Computed values

With r2SCAN meta-GGA, we obtain for rhombohedral Mg₄Se₇O (R3, no. 146) a unit cell volume (hexagonal axes) of 753.0 Å³ and a number of formula units Z of 3.
With r2SCAN meta-GGA, we obtain for orthorhombic Fe₅Ni₃ (Cmmm, no. 65) a unit cell volume of 183.0 Å³ and a number of atoms in the cell of 16.
With MACE-MPA-0 (machine-learned potential), we obtain for rhombohedral MoPd₄ (R3̄m, no. 166) a volume of the conventional unit cell (hexagonal axes, Z = 3) of 230.4 Å³.
Calculations on orthorhombic Cr₂S₂Cl (Pnma, no. 62) with r2SCAN meta-GGA yield a unit cell volume (Z = 4) of 390.8 Å³ and a volume per atom of 19.54 Å³.
Calculations on orthorhombic Ca₄AuSnN₂ (Amm2, no. 38) with PET-MAD-S 1.6 (machine-learned potential) yield a unit cell volume (Z = 2) of 336.3 Å³.
With HSE06 hybrid DFT, we obtain for orthorhombic AlGa₃N₂AsSb (Pmm2, no. 25) a volume of the unit cell (8 atoms) of 138.3 Å³ and a volume per atom of 17.29 Å³.
Calculations on Y3RuZn3Ge2 (P-62m) with optB88-vdW yield a volume of the conventional unit cell (9 atoms) of 179.3 Å³.
With r2SCAN meta-GGA, we obtain for tetragonal Au₂ZnSiTe₄ (I4̄, no. 82) a cell volume V of 467.2 Å³, a number of formula units Z of 2 and a volume per atom of 29.20 Å³.
Calculations on tetragonal TiPt₃ (I4/mmm, no. 139) with EAM (force field) yield a unit-cell volume (Z = 2) of 123.9 Å³ and a volume per atom of 15.48 Å³.
Calculations on orthorhombic WAlS₄ (Cmmm, no. 65) with BEEF-vdW yield a volume of the unit cell of 233.5 Å³, a number of formula units Z of 2 and a volume per atom of 19.46 Å³.
Calculations on orthorhombic ordered RaTe₀.₇₅Se₀.₂₅ (Cmmm, no. 65) with r2SCAN+rVV10 yield a conventional cell volume of 720.2 Å³ and a number of atoms in the cell of 16.
Calculations on orthorhombic FePdNi₂ (Pmm2, no. 25) with EAM (force field) yield a unit cell volume of 97.83 Å³ and a number of formula units Z of 2.
Calculations on monoclinic TaNbW₂ (P2/m, no. 10) with DFT (PBEsol) yield a unit cell volume of 65.85 Å³ and a number of formula units Z of 1.
With GFN1-xTB (tight binding), we obtain for cubic nickel monosilicide (NiSi) (Fm3̄m, no. 225) a volume of the conventional unit cell of 116.0 Å³ and a number of atoms in the cell of 8.
With r2SCAN meta-GGA, we obtain for cubic MgIn₃Te₄ (Pm3̄m, no. 221) a unit cell volume of 235.0 Å³, a number of atoms in the cell of 8 and a volume per atom of 29.38 Å³.
Calculations on Cd7Zn8GeSe8S8 (P1) with r2SCAN meta-GGA yield a volume of the unit cell of 765.8 Å³ and a number of atoms in the cell of 32.